Computed values

C6Co9Fe12Ge2 in Fm-3m, #225 by PBEsol => cell volume V 1054 Å³, number of atoms in the cell 116